- BiFr3KPt2Sb3 (Pmn2_1): G₀W₀@r2SCAN (with r2SCAN's spin-orbit coupling added) computed G0W0+SOC direct band gap 1.29 eV, computed energy difference between the lowest direct and fundamental quasiparticle gaps (G₀W₀ including spin–orbit coupling) 0.15 eV
- Y2In2GaN5 (R-3m), -1.5% biaxial strain in the (10-10) plane: HSE wavenumber of the lowest-lying optical phonon at the Brillouin zone centre (negative if imaginary) 36.75 cm^-1
- barium gallium nitride (Ba3Ga3N5) (C2/c), (100) face, top layer Ba, then Ba and 2 N, from the bulk band edges: r²SCAN conduction band minimum below the vacuum level 0.15 eV
- Sc-Mn-Ag compound Sc3Mn2Ag (P4/mmm): r²SCAN (remark: doubtful: it relaxed to a cell whose proportions differ from the given one's by over 8%) V/N 19.5 Å3/atom
- cubic TiN(100)/trigonal BaMg2Bi2(0001) Schottky contact: r2SCAN+rVV10 with HSE06 band edges (remark: this method failed a lab check: a barrier's change between two metals on one substrate) barrier height Φ_Bn 0.235 eV
- AgAuBaGeSe4 (C2): r2SCAN+rVV10 hole effective mass at 16° from the normal to the bc plane 0.26 mₑ, effective mass of holes in the b direction 0.52 mₑ, effective mass of holes at 16° to the c-axis 0.68 mₑ
- scheelite-type BaMoO4 (I41/a): B3LYP static dielectric constant κ 9.7; vs expt.: static permittivity 9.3 (ceramic, microwave frequency)
- Ba-Pt-Al compound Ba2Pt2Al (R-3m): r2SCAN+rVV10 net spin magnetisation including spin-orbit coupling 0.63 μB per formula unit
- lutetium oxysulfide (P-3m1): r²SCAN computed slope of the minimum direct gap vs. ln(V/V_0) -3.28 eV, bulk modulus 137 GPa
- GdCo4B4 (P42/nmc): r²SCAN 5d orbital population per Gd atom (occupied states) 2.3, occupied Gd 5d band centre relative to E_F -3.87 eV, 4f orbital population per Gd atom (occupied states) 7.1, occupied Gd 4f band centre relative to E_F -4.26 eV, 3d orbital population per Co atom (occupied states) 7.8, occupied Co 3d band centre relative to E_F -2.46 eV
- lutetium rhodium boride (LuRh4B4) (P4_2/nmc): r²SCAN optical dielectric constant (real part, 633 nm) -0.50, imaginary dielectric function ε_2(633 nm) 21
- Cd3Se2Te (Fdd2): r2SCAN+rVV10 dE_g/dP 49.0 meV/GPa, computed derivative of the band gap with respect to ln V -2.45 eV, computed slope of the minimum direct gap vs. ln(V/V_0) -2.45 eV, bulk modulus 49.9 GPa
- Nb-Pt compound NbPt3 (Pmmn), +1% (001) biaxial strain: GGA-PBEsol average DOS within approximately ±0.2 eV of the Fermi level 0.601 states/eV per atom, strain energy 4.342 meV atom⁻¹, mean in-plane stress σ_∥ (positive = tensile) 4.556 GPa
- guanidinium hexafluorosilicate (C2/m): r2SCAN+rVV10 mean force-constant self-term for Si 624 N/m, mean force-constant self-term for C 998 N/m, mean force-constant self-term for N 893 N/m, mean force-constant self-term for H 271 N/m, mean force-constant self-term for F 175 N/m
- hafnium oxysulfate (Pnma): r²SCAN magnitude of the S quadrupole coupling constant 1.88 MHz, highest S NQR frequency 1.07 MHz
- sodium aluminum sulfide (NaAlS2) (R-3m): CAM-B3LYP computed band gap E_g 6.54 eV
- film of Bi(0001) on Al-terminated Ti3AlC2(0001): r2SCAN+rVV10 work of separation 0.830 J m⁻², W_ad (capped at 2γ_metal) 0.622 J m⁻², wetting angle 0 degrees, interface spacing 2.56 Å
- hafnium vanadium sulfide (Hf3VS8) (P2/m), neutral hafnium vacancy (site 3 of 3), 24-site supercell: r²SCAN average DOS within approximately ±0.4 eV of the Fermi level 0.249 states/eV per atom, spin polarization near the Fermi level -54.56 %, total spin magnetic moment of the cell 1.967 μ_B, maximum local spin moment 0.660 μ_B
- CGeMn2Sc (Cmcm): r²SCAN plasma energy ħω_p 2.54 eV, square root of the mean-square Fermi velocity 3.06 ×10⁵ m/s, interconnect figure of merit ρλ 24.9 ×10⁻¹⁶ Ω m², smallest principal plasma frequency 1.36 eV, max. plasma freq. 3.37 eV, ρλ product along the best axis 15.8 ×10⁻¹⁶ Ω m²
- strontium lanthanum gallium oxide (Sr2LaGaO5) (Fmmm): r²SCAN m_h* (∥ a) 0.42 mₑ, effective mass of holes in the b direction 4.0 mₑ, effective hole mass along the crystallographic c axis 9.4 mₑ
- La2Co5Ga4 (Fmmm): r²SCAN partial DOS of La 5d states at E_F per eV and La atom 0.35, partial DOS of La 4f states at E_F per eV and La atom 0.050, partial DOS of Co 3d states at E_F per eV and Co atom 0.32, partial DOS of Ga 4s states at E_F per eV and Ga atom 0.027, partial DOS of Ga 4p states at E_F per eV and Ga atom 0.22
- Mg-Pt-Al compound MgPtAl (P-62m): r²SCAN Im ε_inter at ħω = 3 eV 6.7, Im ε_inter at ħω = 5 eV 5.6
- NdNi2P2 (I4/mmm): r²SCAN partial DOS of Nd 5d states at E_F per eV and Nd atom 0.32, partial DOS of Ni 3d states at E_F per eV and Ni atom 0.41, partial DOS of P 3p states at E_F per eV and P atom 0.20
- La-Y-Cu-Ga compound LaY2Cu4Ga2 (C2/m): r²SCAN reflectance at a wavelength of 450 nm 45 %, reflectance at a wavelength of 550 nm 61 %, reflectance at a wavelength of 633 nm 66 %, reflectance at a wavelength of 650 nm 67 %